Simulation summary

formula, symmetry, method, result
ZnLiAl, P4mm, DFT-PBE, cell volume V 51.71 Å³; number of atoms in the cell 3
Na2BaS2, "I4/mmm, tetragonal", r2SCAN0, cell volume V (Z = 2) 244.8 Å³
Ba2Ag, "Pnma, orthorhombic", PET-MAD-S 1.6 (machine-learned potential), unit cell volume (Z = 4) 560.9 Å³; volume per atom 46.74 Å³
C3H2F3N, P212121, r2SCAN+rVV10, volume of the unit cell (36 atoms) 412.2 Å³; volume per atom 11.45 Å³
Cu3Fe5S9, "P1, triclinic", DFT-r2SCAN, unit cell volume (17 atoms) 321.5 Å³
K2Na2SiO4, C2/m, r2SCAN-L, cell volume (Z = 2) 245.0 Å³
SrSc5Ru4, "P4/nmm, tetragonal", DFT-r2SCAN, unit cell volume 451.4 Å³; number of atoms in the cell 20; volume per atom 22.57 Å³
ordered Mg0.5Zn0.5F2, "I4_1/amd, tetragonal", PET-MAD-S 1.6 (machine-learned potential), volume of the unit cell (24 atoms) 243.8 Å³
Ba(OH)I, "R3m, rhombohedral", DFT-r2SCAN, "unit cell volume (hexagonal axes, 12 atoms) 319.3 Å³; volume per atom 26.61 Å³"
PtPd15, "P-6m2, hexagonal", LAK, volume of the conventional unit cell 262.3 Å³; number of atoms in the cell 16
Mn2RhCo, "Fm-3m, cubic", SevenNet-0 (machine-learned potential), volume of the conventional unit cell 212.1 Å³; number of formula units Z 4
InAlO3, R3c, DFT-PBE, unit cell volume (hexagonal axes) 316.4 Å³; number of atoms in the cell 30; volume per atom 10.55 Å³
LaYP2, P4/mmm, DFT-r2SCAN, cell volume 102.0 Å³; number of atoms in the cell 4; volume per atom 25.50 Å³
RbGaAl2Te5, "Cm, monoclinic", r2SCAN+rVV10, conventional cell volume (Z = 2) 613.3 Å³
In5P2Bi2Sb, "C2, monoclinic", DFT-r2SCAN, unit cell volume 643.6 Å³; number of atoms in the cell 20
WRe6B3, P63mc, DFT-r2SCAN, cell volume (Z = 2) 240.4 Å³
Li2MgSnSe4, "Pmn2_1, orthorhombic", r2SCAN+rVV10, unit cell volume (Z = 2) 405.8 Å³; volume per atom 25.36 Å³
TaAgCu4, "F-43m, cubic", PET-OMAD-S (machine-learned potential), unit cell volume (Z = 4) 312.2 Å³
AgO4I, I41/a, SevenNet-0 (machine-learned potential), unit cell volume 363.7 Å³; number of atoms in the cell 24
Ta5Ti6NbAl12, "I4/mmm, tetragonal", DFT-PBEsol, volume of the conventional unit cell (Z = 2) 771.9 Å³; volume per atom 16.08 Å³
Mg2CdZnO4, "Pm, monoclinic", MACE-MPA-0 (machine-learned potential), unit cell volume 106.5 Å³; number of formula units Z 1
LiMgSn2Ta3WO16, P-421m, DFT-r2SCAN, unit cell volume (Z = 2) 552.5 Å³; volume per atom 11.51 Å³
Ta2N, "P4/nmm, tetragonal", DFT-r2SCAN, unit cell volume (Z = 2) 78.72 Å³
AlIn3N4, "P3m1, trigonal", DFT-PBE, volume of the unit cell 116.9 Å³; number of formula units Z 1